1. K2ZnBr4 (P21): r²SCAN+rVV10 computed E_g 4.34 eV
2. TlHg5Cl11 (C2/m): r²SCAN+rVV10 vibrational free energy at 50 K 21 meV atom⁻¹, vibrational free energy at 100 K 12 meV atom⁻¹, vibrational free energy at 200 K -20 meV atom⁻¹, vibrational free energy at 298 K -63 meV atom⁻¹, vibrational free energy at 600 K -237 meV atom⁻¹, vibrational free energy at 1000 K -529 meV atom⁻¹
3. YCo2RhSi2 (No. 74): r²SCAN EFG tensor eigenvalue V_zz for Y 5.35 ×10²¹ V/m², EFG asymmetry (Y) 0.07, EFG tensor eigenvalue V_zz for Co 2.30 ×10²¹ V/m², EFG asymmetry (Co) 0.17, magnitude of C_Q(Co) 23.4 MHz, highest Co NQR frequency 4.99 MHz
4. AgAuF6 (No. 149): r²SCAN optical permittivity ε_opt 9.43, ionic dielectric constant ε_ion 3.96, refractive index 3.07, birefringence magnitude 0.635, below-gap reflectance 0.259, high-frequency polarizability α_∞ 20.7 Å³ per formula unit